[HSE06] Bi3NbO7 (P-1), O vacancy defect, site 2i at 0.28 0.04 0.43 (remark: further charges may be stable; By its imaginary polar vibration the perfect crystal would distort at 0 K, and these numbers are for the undistorted form): (+2/0) defect level above the top of the valence band = 2.74 eV, (+2/0) defect level below the bottom of the conduction band = 0.77 eV
[HSE06] LiZn(CO3)(OH) (Pmn2_1), O-site N, site 2a at 0 0.15 0.2 (remark: further charges may be stable): (0/−1) defect level above the top of the valence band = 2.82 eV, (0/−1) defect level below the bottom of the conduction band = 3.11 eV